Computed values

K6ICl5 (C2/m) by r²SCAN+rVV10 -> hole eff. mass (14° from [101]) 5.4 m₀, hole eff. mass (14° from [10−1]) 16 m₀, effective mass of holes in the b direction 20 m₀
zinc-blende BN (F-43m), Na_i migration, q = +1 by DFT-r2SCAN -> 3D migration energy barrier E_m 1.76 eV